Sr3Sm2PuN6 (space group C2/m) by r2SCAN shifted to the HSE06 gap -> n(589 nm) at 55° from c 2.43, n(589 nm) at 38° from c 2.86, refractive index at 589 nm in a direction 37° from the a axis 2.96
CaMg2(SO4)3 (space group P63/m) by r2SCAN shifted to the HSE06 gap -> no(589 nm) 1.58, refractive index nc at 589 nm 1.60
MgV4O10 (space group Pmm2) by r2SCAN+U shifted to the HSE06 gap -> refractive index along the a axis at 589 nm 2.29, nb(589 nm) 2.38, refractive index nc at 589 nm 2.26
Hf2ON2 (space group P1) by r2SCAN shifted to the HSE06 gap -> refractive index at 589 nm in a direction 30° from the a axis 2.55, n(589 nm) at 24° from c 2.57, n(589 nm) at 29° from the b axis 2.59
Rb3Y2ScTe6 (space group C2/m) by r2SCAN shifted to the HSE06 gap+SOC -> refractive index along c* at a wavelength of 589 nm 2.57, nb(589 nm) 2.90, refractive index along the a axis at 589 nm 2.90
Ba2HIO6 (space group Cm) by r2SCAN shifted to the HSE06 gap -> refractive index at 589 nm in a direction 8° from the a axis 1.83, nb(589 nm) 1.85, refractive index at 589 nm for light polarized nearly perpendicular to the ab plane 1.86
TlBi2O4Cl (space group P4/mmm) by r2SCAN shifted to the HSE06 gap -> no(589 nm) 2.43, refractive index nc at 589 nm 2.34
Ba2MgUS6 (space group P21/c) by r2SCAN+rVV10 shifted to the HSE06 gap -> nb(589 nm) 2.82, n(589 nm) at 15° from c 2.83, refractive index at 589 nm in a direction 50° from the a axis 2.85